iron digermanide (FeGe2) (No. 123) | r2SCAN | Ge–Ge nearest-neighbor distance 2.50 Å | shortest Fe–Ge distance 2.52 Å
TiMg4Sc5 (No. 123) | r2SCAN | number of 3d electrons per scandium atom in filled states 2.0 | barycentre of the filled part of the Sc 3d band referenced to the Fermi energy -0.99 eV | number of 3d electrons per titanium atom in filled states 3.0 | barycentre of the filled part of the Ti 3d band referenced to the Fermi energy -0.88 eV
Cr13W3 (No. 38) | r2SCAN | density of states at the Fermi energy including spin-orbit interaction 0.16 per eV per atom | atomization energy per atom with SOC 4.14 eV per atom
MnNaCl4 (No. 15) | r²SCAN+rVV10 | maximum on-site magnetic moment 3.61 μ_B | spontaneous magnetization 0.00 T | energy gain of the FM state over the most stable alternative spin configuration -15 meV per magnetic atom
TiWO4 (P2/m) | r²SCAN+U | maximum on-site magnetic moment 0.86 μ_B | spontaneous magnetization 0.00 T | energy gain of the FM state over the most stable alternative spin configuration -90 meV per magnetic atom
wurtzite CdTe (P63mc), +1.5% shear strain between [11-20] and [1-100] | r2SCAN | lowest Γ-point phonon frequency excluding acoustic modes (imaginary reported as negative) 28.12 cm^-1
BeTe (100) [F-43m]/BaCu2O2 (001) [I41/amd] junction, lattice match 2 | r²SCAN+rVV10 | separation work 1.85 J/m2 | shortest interatomic distance across the interface 1.49 Å | interfacial dipole energy 2.15 eV
Ga3Zn4AgBa2 (No. 115), neutral missing Ba atom, Ba-rich | r2SCAN | formation enthalpy 3.27 eV
HgZnO2 (R-3m) | HSE06 | BTE-calculated κ_latt in the direction of easiest heat flow at 300 K (DFT-HSE06) 10.73 W/m·K
CrAlPtO6 (No. 102) | r2SCAN | rms vibrational amplitude of platinum in the c direction at 298 K 0.041 Å | Pt RMS displacement ⊥ c at 298 K 0.044 Å | rms vibrational amplitude of aluminum in the c direction at 298 K 0.053 Å | Al RMS displacement ⊥ c at 298 K 0.060 Å | rms vibrational amplitude of chromium in the c direction at 298 K 0.047 Å | Cr RMS displacement ⊥ c at 298 K 0.055 Å
Cu5Sc6Mg (No. 65), neutral missing Cu atom (site 3 of 3), 36-atom cell | PBEsol | density of states N(E) averaged over approximately E_F ± 0.4 eV 0.927 states/eV per atom
Sn2CuPd4Y (No. 166) | r2SCAN | wavelength of the dip in R(λ) 400 nm | R at the reflectance dip 38 %
Ni3Cu3Al2 (Pmmm) | r2SCAN | shortest Ni–Al distance 2.46 Å | shortest Ni–Cu distance 2.48 Å | Cu–Cu nearest-neighbor distance 2.50 Å
cubic zirconium tungstate (No. 198) | r²SCAN shifted to the HSE06 gap | static refractive index n(0) 1.87 | high-frequency dielectric constant 3.48 | 589 nm refractive index 1.91 | Abbe no. 29 | photon energy hν at the 1 per micron onset of direct absorption 5.27 eV | theoretical absorption threshold measured from the band-gap energy 0.07 eV
Al9TiY2 (No. 164) | PBEsol | polycrystalline longitudinal sound velocity 6.966 km s⁻¹ | aggregate shear-wave velocity V_S 4.272 km s⁻¹ | Debye characteristic temperature from elastic data 539.5 K
La7B (No. 12) | r2SCAN | theoretical density 5.97 g/cm³ | atomisation energy per atom 4.29 eV per atom | electronic DOS g(E_F) 0.92 per eV per atom
PtTi10Sb5 (No. 97) | r2SCAN | number of 5p electrons per antimony atom in filled states 3.8 | barycentre of the filled part of the Sb 5p band referenced to the Fermi energy -3.93 eV
Ba3GeAs4 (No. 62) | r²SCAN+rVV10 | theoretical E_g 0.86 eV
P63/mmc Ru(0001) on Pnnm PtO2(110) | r²SCAN+rVV10 with HSE06 band edges (remark: this method failed a lab check: a barrier's change between two metals on one substrate) | n-type SBH 0.99 eV | p-type SBH 1.12 eV
Ni7Ru (No. 225) | PBEsol | lowest Γ-point phonon frequency excluding acoustic modes (imaginary reported as negative) 128.7 cm^-1
InNi2Ba (No. 51) | r2SCAN | ε_2 at 3 eV excluding the intraband (Drude) term 8.7 | ε_2 at 5 eV excluding the intraband (Drude) term 4.1
Ta4InBi3O16 (No. 1) | r2SCAN | shortest Ta–O distance 1.88 Å | shortest In–O distance 2.12 Å | shortest Bi–O distance 2.19 Å
zinc metagermanate (ZnGeO3) (No. 62), Ge-site In, 1 in 8 | LDA (remark: doubtful) | net spin magnetic moment per cell 0.449 μ_B | largest single-site spin moment (m_max) 0.018 μ_B
Ge3Si5 (No. 160) | PBEsol | mean atomic volume 20.9 Å³/atom
wurtzite gallium nitride (No. 186), Mg–Zn complex (Mg_Ga–Zn_Ga) | HSE06 | (0/−) CTL above the VBM 0.21 eV | (0/−) CTL below the CBM 2.99 eV | (−/2−) CTL above the VBM 1.02 eV | (−/2−) CTL below the CBM 2.18 eV
AuNa2Sb (No. 63), native Au interstitial, in the growth that favours it most | r²SCAN+rVV10 with HSE06 band edges | ΔE_f(q = +1) with the Fermi energy at the VBM 0.39 eV | ΔE_f(q = 0) with the Fermi energy at the VBM 1.05 eV | ΔE_f(q = -1) with the Fermi energy at the VBM 2.41 eV
WV2SnO8 (No. 65) | r²SCAN+U | electron effective mass along the c axis 0.57 m_0 | electron effective mass along b 0.93 m_0 | effective mass of electrons along the crystallographic a axis 1.6 m_0
melt-quenched amorphous (Ti0.86Si0.14)O2 | r²SCAN+rVV10 (remark: a learned potential made the glass) | density (d) 3.664 g/cm³ | modulus of elasticity in tension 112 GPa | average cation coordination 5.33 | average nearest-neighbor bond length 1.908 Å | formation energy per atom (E_form) -3.22 eV per atom
HgCuAgF6 (No. 102) | r2SCAN | distance to the convex hull 32 meV/atom | atomisation energy per atom 2.96 eV per atom | theoretical density 6.36 g/cm³ | spin-orbit-corrected formation energy per atom -1.562 eV per atom
FeY2C2 (No. 12), (001)-oriented surface, 11.3 Å film | HSE12s | total magnetic moment per atom 0.35 μB per atom
Al2Ag4La (No. 139), (100)-oriented surface, 3.5 Å film | PBEsol | surface energy γ 1.28 J/m2
AlAg2S3 (No. 44) | r2SCAN | reflectance at a wavelength of 450 nm 14 % | reflectance at a wavelength of 550 nm 9 % | reflectance at a wavelength of 633 nm 13 % | reflectance at a wavelength of 650 nm 13 %